First-principles data

compound; space group; system; theory; remark; result
Na2TlInBr4; P2/m; -3% uniaxial strain along [100]; r²SCAN; -; "energy difference ΔE with respect to the unstrained lattice 1.425 meV atom⁻¹; uniaxial stress (tension positive) -0.476 GPa"
YMgPd4Al2; R-3m; -; r²SCAN; -; "principal EFG component Vzz at the Al site 1.97 ×10²¹ V/m²; asymmetry parameter of the electric field gradient at Al 0.00; magnitude of CQ(Al) 6.99 MHz; frequency of the uppermost Al NQR line 2.10 MHz"
CaCF; C2/m; -; r²SCAN; -; theoretical smallest valence-to-conduction band separation at the same k-point 4.22 eV
SnIn3Pt3PdTi4Li3; R3m; -; HSE06 with spin-orbit coupling; -; theoretical band gap Eg 1.1 eV
CuAlSnS4; Imma; -; AMSET without the carriers' screening of phonons (r²SCAN's bands fitted to HSE06's, with spin-orbit coupling); -; "hole mobility at 600 K (AMSET) 10 cm2/V·s; AMSET-calculated p-type power factor maximized over carrier concentration at 600 K 28.9 μW/(cm K²); thermoelectric power from AMSET for 10¹⁹ holes/cm³ at 600 K 555 μV/K; peak p-type ZT at 600 K with an assumed lattice thermal conductivity 1.12; hole mobility μh at 600 K along the second-highest-mobility axis (AMSET) 9 cm2/V·s; polar optical phonon scattering rate of holes in the pure crystal at 600 K 173.5 per ps"
ZrInNiTe3; P21/m; -; r²SCAN+rVV10; -; "real part of the dielectric constant at a wavelength of 633 nm 7.1; imaginary part of the dielectric constant at a wavelength of 633 nm 14"
zincblende mercury(II) sulfide; -; ε_biax = +2% in the (001) plane; r²SCAN; -; "energy difference ΔE with respect to the unstrained lattice 2.294 meV atom⁻¹; average in-plane stress (tensile positive) 0.719 GPa"
rhombohedral zinc orthogermanate; -; -; r²SCAN; -; "square root of the c-axis mean-square displacement (MSD) of Zn at 298 K 0.084 Å; rms displacement of Zn perpendicular to c at 298 K 0.096 Å; square root of the c-axis mean-square displacement (MSD) of Ge at 298 K 0.072 Å; rms displacement of Ge perpendicular to c at 298 K 0.082 Å; square root of the c-axis mean-square displacement (MSD) of O at 298 K 0.095 Å; rms displacement of O perpendicular to c at 298 K 0.109 Å"
In4NAs2Sb; P3m1; -; r²SCAN+SOC; -; volume per atom 27 A^3/atom
In8Ba8O19; Cm; -; r²SCAN; signs depend on the cell's orientation; "bare electronic contribution to r13 -0.40 pm/V; bare electronic contribution to r33 -0.23 pm/V; bare electronic contribution to r51 -0.38 pm/V; bare electronic contribution to r21 0.14 pm/V; bare electronic contribution to r31 -0.09 pm/V; bare electronic contribution to r23 0.25 pm/V"
Zr3O; R-3c; -; r²SCAN; -; "shear modulus G 65 GPa; tensile modulus 168 GPa"
PdCsH3; P63/mmc; -; r²SCAN; -; volume per atom 18 A^3/atom
AuGe2SiP4; Fmm2; -; r²SCAN; metallic, and in good metals electrons carry most of the heat; "ratio of bulk to shear moduli (K/G) 2.03; longitudinal sound velocity vL 5.07 km s⁻¹; S-wave velocity VS 2.77 km s⁻¹; average elastic wave velocity vm 3.08 km s⁻¹; TD 338 K; lower limit of lattice thermal conductivity 0.80 W/mK"
Ni5Mn3; Cmmm; -; r²SCAN; -; net magnetization 0.7 Bohr magnetons per atom
HfS2 (hafnium(IV) sulfide); Fd-3m; (1 0 0)-oriented surface, terminated by HfS2 over HfS2; r²SCAN; -; "height of occupied surface states above the valence-band maximum (VBM) 0.15 eV; azimuthally averaged tensile surface stress 0.2 N/m"
Ca4SiN4; P21/c; Si on N's site, site 4e at 0.4 0.53 0.6; r²SCAN with HSE06 band edges; further charges may be stable; "number of unpaired electrons in the +2 charge state 1; number of unpaired electrons in the +1 charge state 0.00; number of unpaired electrons in the 0 charge state 1; number of unpaired electrons in the -1 charge state 0.00"
C2H7N4O5PZn; P21/c; -; r²SCAN+rVV10; -; "mh at 8° to the (001) plane normal 22 m_e; hole effective mass along b 31 m_e"
Be2HgZnS4; R3m; -; PET-MAD-S 1.6+D3(BJ) (machine-learned potential); -; frequency of the lowest Γ-point optical mode (negative values denote imaginary frequencies) 29.19 cm-1
cubic barium bismuth oxide; Fm-3m; conduction-band electrons; r²SCAN with spin–orbit coupling; The undoped crystal's own electrons and holes change the coefficient by 10 μV/K or more up to 10²⁰ per cm³ at 300 K, up to 10²⁰ at 600 K and up to 10²⁰ at 900 K, and the second set's often at heavier doping and lower temperature too. Those values, of which some even have their sign reversed, hang on the overlap, and on giving electrons and holes the same relaxation time. r2SCAN can close a real gap. HSE06 gives these bands a gap of 0.26 eV; "S at carrier concentration 1e+18 cm⁻³ and T = 600 K 1 μV/K; S at carrier concentration 1e+19 cm⁻³ and T = 600 K -3 μV/K; S at carrier concentration 1e+20 cm⁻³ and T = 600 K -39 μV/K; S at carrier concentration 1e+21 cm⁻³ and T = 600 K -36 μV/K"
ZrHf7O16; P-1; hafnium interstitial (Hf_i), defect formation energy minimized over growth conditions; r²SCAN with HSE06 band edges; further charges may be stable; "E_f(q = +4, EF = E_VBM) -10.19 eV; E_f(q = +3, EF = E_VBM) -6.92 eV"
CoMn2Sb; Imm2; -; r²SCAN; -; "average Mn vibrational frequency ωav 170 cm-1; average Co vibrational frequency ωav 119 cm-1; average Sb vibrational frequency ωav 131 cm-1"
SrCaLa2; P4mm; -; r²SCAN; -; E_form 0.0 eV atom⁻¹
CsNH2SO3 (caesium sulfamate); P21/c; -; r²SCAN; -; "highest phonon frequency ω_max 3443 cm-1; highest Γ-point LO phonon wavenumber 3443 cm-1; average phonon wavenumber 776 cm-1; Debye characteristic temperature from the first moment of the phonon spectrum 1490 K; largest gap in the vibrational density of states (VDOS) 1686 cm-1; zero-point energy 144.4 meV atom⁻¹"
V5TaC4(1 0 0) surface; C2/m; d_slab = 12.3 Å; r²SCAN; -; specific surface energy 2.5 J/m^2